Calculated properties

When monoclinic Ca3Ag7Zn4 (No. 12) is calculated with r2SCAN, the daylight transmittance of a 10 nm film is 35 %, the spectral width of the indefinite-permittivity range is 0.00 eV and the mean ε2 over 800–2500 nm (interband only, no Drude term) is 47.

When monoclinic La6PSe3S2 (No. 12) is calculated with r²SCAN+rVV10, the daylight transmittance of a 10 nm film is 79 %, the spectral width of the indefinite-permittivity range is 0.00 eV and the mean ε2 over 800–2500 nm (interband only, no Drude term) is 14.

We ran r2SCAN on monoclinic Ca8PtAu2 (No. 12) and found that its daylight transmittance of a 10 nm film is 49 %, its spectral width of the indefinite-permittivity range is 0.00 eV and its mean ε2 over 800–2500 nm (interband only, no Drude term) is 31.

When rhombohedral Rb2PaTe3O12 (No. 166) is calculated with r2SCAN, the daylight transmittance of a 10 nm film is 95 %, the spectral width of the indefinite-permittivity range is 0.92 eV and the mean ε2 over 800–2500 nm (interband only, no Drude term) is 0.01.